DFT results

1. HF with O=C(O)C(F)Cl at 250 °C and 5000 Pa: PBE-D3 (remark: the pressure is the additive's, beside 1,000 Pa of HF) energy of the helper-mediated transition state (TS) on nitride -0.60 eV, additive's share of the nitride etching rate 0.68, energy of the additive-mediated transition state on the oxide surface -0.01 eV, log10 of the nitride removal rate by etching (nm/min) -0.05, log10 of the selectivity ratio in favor of nitride 3.41
2. HF with trifluoroacetic acid, 280 °C, 15000 Pa: B3LYP-D3(BJ) (remark: the pressure is the additive's, beside 1,000 Pa of HF) energy of the helper-mediated transition state (TS) on nitride -0.45 eV, energy of the additive-mediated transition state on the oxide surface 0.26 eV